Calculated properties

r2SCAN meta-GGA run on Nb2WMo2 (#63) finished: unit cell volume (20 atoms) = 330.6 Å³
PET-OMat-S (machine-learned potential) run on MnInAl2 (#139) finished: unit cell volume = 129.3 Å³, number of formula units Z = 2, volume per atom = 16.17 Å³
r2SCAN meta-GGA run on VAuGa2 (#123) finished: unit cell volume = 60.78 Å³, number of atoms in the cell = 4
PET-MAD-S 1.6 (machine-learned potential) run on Cs3In3P2 (R-3m) finished: unit cell volume (hexagonal axes) = 807.0 Å³, number of formula units Z = 3, volume per atom = 33.63 Å³
r2SCAN meta-GGA run on SrInRuO5 (#14) finished: unit cell volume (Z = 4) = 410.2 Å³
MACE-MPA-0 (machine-learned potential) run on YIn2GaN4 (I4/mmm) finished: unit cell volume = 204.3 Å³, number of formula units Z = 2
GGA-PBEsol run on Sc6Se2S3 (#12) finished: unit cell volume = 421.7 Å³, number of formula units Z = 2
GGA-PBEsol run on Co8GeN (#111) finished: unit cell volume (10 atoms) = 115.4 Å³
DFT-LDA run on NaCl-type thorium mononitride finished: unit cell volume = 132.6 Å³, number of formula units Z = 4, volume per atom = 16.57 Å³
GFN1-xTB (tight binding) run on rock-salt silver(I) bromide (#225) finished: unit cell volume = 201.1 Å³, number of atoms in the cell = 8
r2SCAN meta-GGA run on SrCuBS3 (#12) finished: unit cell volume = 511.0 Å³, number of atoms in the cell = 24
OFR2 run on WSn2 (#140) finished: unit cell volume = 245.9 Å³, number of formula units Z = 4
optB88-vdW run on fluorite-type strontium chloride finished: unit cell volume (12 atoms) = 343.3 Å³, volume per atom = 28.61 Å³
SevenNet-l3i5 (machine-learned potential) run on InAl5AsSb5 (#156) finished: unit cell volume = 362.7 Å³, number of formula units Z = 1, volume per atom = 30.23 Å³
r2SCAN meta-GGA run on YAu5Al2 (#71) finished: unit cell volume = 305.6 Å³, number of atoms in the cell = 16
vdW-DF run on Ga2AlP2N (#8) finished: unit cell volume = 218.5 Å³, number of atoms in the cell = 12